DFT results

## Ba2GeP2 (space group P2_1/c, no. 14), temperature: 600
DFT-HSE06 results
largest eigenvalue of the κl tensor at 600 K (HSE06 + BTE): 1.02 W/(m K)
orientation-averaged phonon thermal conductivity at 600 K excluding phonon-isotope scattering (BTE with the HSE06 hybrid functional): 0.95 W/(m K)
four-phonon scattering fraction for heat-carrying phonons at 600 K (BTE, HSE06): 10.9 %
cutoff MFP giving half of the total lattice thermal conductivity at 600 K by the BTE with the HSE06 hybrid functional: 16.2 nm
lattice thermal conductivity along the a axis at 600 K from the Boltzmann transport equation with HSE06: 0.89 W/(m K)
κ_lat along the b axis at 600 K from the phonon Boltzmann equation in HSE06: 0.94 W/(m K)